According to LDA, rhombohedral GaScN2 (R-3m) (at 4 GPa) has a reciprocal of the direction-averaged inverse hole effective mass of 0.652 m_e.
According to LDA, KAs4O6I (P6/mmm) has a reciprocal of the direction-averaged inverse hole effective mass of 0.769 m_e.
At the r²SCAN level, Ga4P2AsSb (P-42m) shows a reciprocal of the direction-averaged inverse hole effective mass of 0.139 m_e.
According to optB88-vdW, tetragonal InScN2 (P-4m2) (+0.5% biaxial strain in the (001) plane) has a reciprocal of the direction-averaged inverse hole effective mass of 1.121 m_e.